Calculated properties

Compound  Space group  Theory  Remark  Result
Ag1 Cl8 K1 Pu2  #10  r2SCAN+rVV10  -  total magnetic moment 0.00 μB/formula unit
Ca1 Hg2 Na1  #225  r2SCAN meta-GGA  -  total magnetic moment per formula unit 0.00 μB
Cd2 Cl1 H1 Hg1 O3  #12  r2SCAN+rVV10  -  total spin moment per formula unit 0.00 μB
CuCdCl4·4H2O  #2  r2SCAN+rVV10  the magnetic order is undecided  total magnetic moment per formula unit 0.00 μB
Cu1 Ni1  #221  DFT (PBE)  -  total magnetic moment per formula unit 0.09 μB
Co2 Pb3  #164  GAM  doubtful: it relaxed to a cell whose proportions differ from the given one's by over 8%; another spin order may be lower  total magnetic moment per formula unit 2.64 μ_B
Fe1 Li2 Ni1 O4  #2  r2SCAN meta-GGA  -  magnetic moment per formula unit 0.00 μB
Br3 K1 Sn1  #11  r2SCAN+rVV10  -  net magnetic moment 0.00 μB per formula unit
Co6 Fe1 Pt1  #65  optPBE-vdW  another spin order may be lower  magnetic moment 12.85 μB/formula unit
Be1 F6 Pd1  #5  r2SCAN meta-GGA  -  net magnetic moment 0.00 μB/formula unit
Fe1 Si1 Sn1  #139  r2SCAN+SOC  another spin order may be lower  net magnetic moment 1.15 μB per formula unit
Ge1 K1 La3 S3  #160  r2SCAN+rVV10  -  total magnetic moment per formula unit 0.00 μ_B
Ca1 Sn1 Te2  #166  r2SCAN+rVV10  -  total spin moment per formula unit 0.00 μB
B2 Co1 Ir5 Sc2  #127  r2SCAN meta-GGA  -  total magnetic moment per formula unit 0.48 μB
La2 O11 Os2  #139  r2SCAN meta-GGA  -  magnetic moment 0.00 μB per formula unit
F1 O1 Sb1  #29  HSE06+D3  -  total magnetic moment per formula unit 0.00 μ_B